Calculated properties

Crystal; Symmetry; Method; Result
Ni₂Sb₃Te; #6; r2SCAN; "Ni 3d contribution to N(EF) in states per eV per Ni atom 0.48; Sb 5s contribution to N(EF) in states per eV per Sb atom 0.068; Sb 5p contribution to N(EF) in states per eV per Sb atom 0.31; Te 5s contribution to N(EF) in states per eV per Te atom 0.039; Te 5p contribution to N(EF) in states per eV per Te atom 0.31"
SrNbO₃; #127; r2SCAN; "Sr 4d contribution to N(EF) in states per eV per Sr atom 0.048; Nb 4d contribution to N(EF) in states per eV per Nb atom 1.02; O 2p contribution to N(EF) in states per eV per O atom 0.057"